Calculated properties

When AlW2Ta3(001) [P4/mmm] is calculated with r²SCAN, the surface energy is 2.3 J/m2.

When an Al dopant on a Zr site (AlZr) in NZP-type SrZr4P6O24 (site 6c at 0 0 0.15) is calculated with HSE06 (remark: further charges may be stable), the transition level above valence band (0/-1) is 0.86 eV and the transition level below conduction band (0/-1) is 5.55 eV.

We ran r2SCAN+rVV10 on C14H12N2O8 [P-1] and found that its bulk modulus is 28 GPa.

When MgY2S3 [I4/mmm] is calculated with r²SCAN, the interband ε2 (3 eV) is 2.9 and the interband ε2 (5 eV) is 3.5.

We ran r²SCAN on Zr5Y [Amm2] and found that its reflectance (450 nm) is 61 %, its reflectance (550 nm) is 62 %, its reflectance (633 nm) is 61 % and its reflectance (650 nm) is 61 %.

We ran HSE06 on Li2NaKGe12P12 [Pm] and found that its calculated band gap is 1.4 eV.

We ran r²SCAN on CuGe2SiP4 [I-42m] and found that its colour CIELAB (L*) is 67, its colour CIELAB (a*) is 0.00, its colour CIELAB (b*) is -6 and its colour CIELAB (C*) is 6.

When CaNbAl11 [C2/m] is calculated with r²SCAN, the mean Bader basin volume (Ca) is 14.1 Å³, the mean Bader basin volume (Nb) is 22.4 Å³ and the mean Bader basin volume (Al) is 17.6 Å³.

When C2H4FNS [P-1] (at 3 GPa) is calculated with r2SCAN+D3(BJ) (remark: doubtful: this method may have relaxed the cell to another structure than the given one), the volume is 9 Å³/atom.

When C24H36F3NO2 [P1] is calculated with r2SCAN+rVV10, the bulk over shear modulus is 2.35, the longitudinal sound speed is 3.62 km/s, the transverse sound speed is 1.89 km/s, the mean sound speed is 2.11 km/s, the Debye temperature is 312 K and the minimum lattice thermal conductivity is 1.0 W/(m K).

When SrCoC2O6 [P-1] is calculated with r2SCAN+U shifted to the HSE06 gap, the refractive index at long wavelengths is 1.69, the electronic permittivity is 2.85, the refractive index at 589 nm is 1.71, the birefringence at long wavelengths is 0.183, the birefringence at 589 nm is 0.194 and the Abbe number is 55.

When Al2Be2O5 [C222_1] is calculated with r²SCAN, the volume is 8 Å³/atom.